When tetragonal copper(II) telluride (P42/mnm) is calculated with MS-B86bl, the volume of the unit cell (Z = 4) is 199.2 Å³. We ran vdW-DF2 on tetragonal Nb2Co2GaBi (I-42d) and found that its volume of the unit cell is 446.7 Å³ and its number of formula units Z is 4. We ran PET-OMat-S (machine-learned potential) on orthorhombic Ru8GaGe2 (Immm) and found that its volume of the unit cell is 314.8 Å³ and its number of formula units Z is 2. We ran DFT (PBE) on 3C-SiC (F-43m) and found that its volume of the unit cell (Z = 4) is 84.40 Å³.